crystal	symmetry	case	theory	ε∞ (AMSET input)
NaAlSbAs₃	Pnma	temperature: 600, bands: hse06, carriers: electrons, doping: 19	perturbation theory (r2SCAN)	11.5